First-principles data

- Au2SbTe (R3m, no. 160): r2SCAN plasma frequency 6.16 eV, root-mean-square Fermi velocity 9.53 ×10⁵ m/s, resistivity–mean free path product (ρλ) 13.2 ×10⁻¹⁶ Ω m², minimum plasma frequency 5.79 eV, ħω_p (max) 6.34 eV, ρ × λ (best axis) 12.7 ×10⁻¹⁶ Ω m²
- Cs2Ge4O9 (P6_3/m, no. 176): r2SCAN energy above the ground-state hull 0.0 meV per atom, cohesion energy 4.72 eV/atom, crystallographic density Dx 5.18 g/cm^3
- ScZr2B4C (P6_3/mmc, no. 194): r2SCAN bulk modulus B0 217 GPa
- SiGeSe2S2 (P1), 1 + 1 superlattice: HSE06+D3 average volume per atom 27 Å³ per atom
- gahnite (ZnAl2O4), under biaxial strain of +3.6% in the (111) plane: HSE06 unit-cell parameter a 8.238 Å, crystallographic density Dx 4.365 g/cm^3, average nearest-neighbor distance 1.940 Å, minimum first-shell distance around Al 1.932 Å, longest Al–X distance (X = first-shell neighbor) 1.965 Å, lattice strain perpendicular to the (111) planes -1.879 % [expt.: unstrained ZnAl2O4 (gahnite, Fd-3m): density 4.62 g/cm³ (298 K); unstrained ZnAl2O4 (spinel, Fd-3m): a = 8.088 Å (298 K)]
- TaIr (Pmma, no. 51): r2SCAN stiffness coefficient c44 68.6 GPa, stiffness coefficient c66 90.7 GPa
- Al2SiB2 (P6_3mc, no. 186): r2SCAN formation energy 0.0 eV/atom
- AcCuAsH (P3m1, no. 156): r2SCAN unsigned quadrupole coupling constant (QCC) of H 0.0052 MHz, frequency of the uppermost H NQR line 0.0039 MHz
- sinoite (Si2N2O), under biaxial strain of +1.6% in the (100) plane: GW (G0W0@PBEsol) calculated smallest direct gap 6.920 eV
- Ba2YO3Cl (P4/nmm): r2SCAN energy above the ground-state hull 0.0 meV per atom, cohesion energy 5.83 eV/atom, crystallographic density Dx 5.17 g/cm^3
- As2TeSe6 (C2/m, no. 12): r2SCAN+rVV10 average imaginary part of the interband relative permittivity (800–2500 nm) 4.8
- Zr2Rh3Ge (P6_3/mmc, no. 194): r2SCAN orbital-resolved DOS at EF for Zr 4d (eV⁻¹ per Zr atom) 0.77, orbital-resolved DOS at EF for Rh 4d (eV⁻¹ per Rh atom) 0.40, orbital-resolved DOS at EF for Ge 4s (eV⁻¹ per Ge atom) 0.023, orbital-resolved DOS at EF for Ge 4p (eV⁻¹ per Ge atom) 0.35